CsTi₆W₆N₁₅ (P3̄1m) was studied in r²SCAN, where its unit cell volume equals 343.3 Å³ and its number of formula units Z equals 1. Within EAM (force field), Ti2MoWAg6Al6 (Fmmm) is found to have a cell volume V of 1100 Å³ and a number of formula units Z of 4. Within GGA-PBEsol, CoRu₅ (Amm2) is found to have a unit cell volume (12 atoms) of 154.0 Å³. MgPd₂Zn₅ (C2/m) was studied in r²SCAN, where its unit-cell volume equals 239.5 Å³ and its number of formula units Z equals 2. LiBaBi (P4/nmm) was studied in r²SCAN, where its unit cell volume equals 196.3 Å³ and its number of atoms in the cell equals 6. Within rev-vdW-DF2, CsSb₄O₆Cl (P6/mmm) is found to have a volume of the conventional unit cell (12 atoms) of 279.2 Å³ and a volume per atom of 23.27 Å³. Within PBE+U, Na₁₂Li₂Mn₂O₉ (P3̄) is found to have a volume of the conventional unit cell of 353.5 Å³ and a number of formula units Z of 1. Within SevenNet-l3i5 (machine-learned potential), FeInGaO₄ (R3m) (remark: not the ground state) is found to have a unit cell volume (hexagonal axes, Z = 3) of 259.6 Å³.